DFT results

| crystal | space group | method | remark | result |
|---|---|---|---|---|
| VAl | Cmmm | PBEsol | - | unit cell volume 55.34 Å³; number of atoms in the cell 4; volume per atom 13.84 Å³ |
| RhPd2PtZn4 | I4/mmm | r2SCAN | - | unit cell volume 220.0 Å³; number of formula units Z 2 |
| In4GaAs5 | Imm2 | HSE06 | - | unit cell volume (20 atoms) 546.2 Å³ |
| HgHfO3 | P-1 | HSE06 | - | unit cell volume 152.1 Å³; number of formula units Z 2 |
| Rb3InBi2 | Ibam | r2SCAN+rVV10 | - | unit cell volume (Z = 4) 1074 Å³; volume per atom 44.73 Å³ |
| TiPdNi2Ge4 | Pm | PBE | - | unit cell volume 125.2 Å³; number of atoms in the cell 8 |
| Mg3Zn3S2Te4 | P3m1 | HISS | - | unit cell volume (12 atoms) 329.2 Å³ |
| RbCNS | Pbcm | CHGNet 0.3.0 (machine-learned potential) | - | unit cell volume 403.1 Å³; number of atoms in the cell 16 |
| SrCa2Te3 | P-3m1 | PBEsol | - | unit cell volume (Z = 1) 197.1 Å³ |
| Cs2KYCl6 | Fm-3m | PET-OMat-S (machine-learned potential) | - | unit cell volume (Z = 4) 1454 Å³ |
| VCr2W3Pt6 | C2/m | PBEsol | - | unit cell volume 345.4 Å³; number of formula units Z 2 |
| UFe2In | Fm-3m | PBEsol | doubtful | unit cell volume (Z = 4) 251.7 Å³; volume per atom 15.73 Å³ |
| Nb3Fe3H | Fd-3m | r2SCAN | - | unit cell volume (112 atoms) 1469 Å³ |
| Sc3Pd4Zn2 | C2/m | r2SCAN+rVV10 | - | unit cell volume 298.8 Å³; number of formula units Z 2; volume per atom 16.60 Å³ |
| Cu2CrO5 | C2/c | r2SCAN | - | unit cell volume 363.8 Å³; number of formula units Z 4 |
| hexagonal rhenium diboride | - | r2SCAN, at 300 K with vibrations | - | unit cell volume (6 atoms) 54.90 Å³ |
| LaAlF6 | R-3m | PBEsol | - | unit cell volume (hexagonal axes, 24 atoms) 273.8 Å³ |
| BaGeAs2O8 | C2/m | PBEsol | - | unit cell volume (Z = 2) 334.4 Å³ |
| Ta2NbN3 | P63/mmc | BEEF-vdW | - | unit cell volume 131.7 Å³; number of formula units Z 2; volume per atom 10.97 Å³ |
| In4GaAlAs6 | P3m1 | LDA | - | unit cell volume (Z = 1) 308.8 Å³ |
| Mg2Cd2Te3S | Pm | r2SCAN | - | unit cell volume (8 atoms) 273.2 Å³ |
| LuPb2AsSe6 | P4/mmm | PBE | - | unit cell volume (10 atoms) 295.6 Å³ |
| InF | P4/nmm | r2SCAN+rVV10 | - | unit cell volume (Z = 2) 73.72 Å³ |
| LaAlTa2O8 | Cm | PBE | - | unit cell volume (Z = 2) 356.9 Å³; volume per atom 14.87 Å³ |